Simulation summary

Formula; Space group; Functional; Result
Y4ScTe5 (yttrium scandium telluride); I4/m, #87; r2SCAN+rVV10; computed band gap with spin-orbit coupling 0.00 eV
WNbC2 (tungsten niobium carbide); R3m, #160; HSE12s+SOC; computed band gap 0.00 eV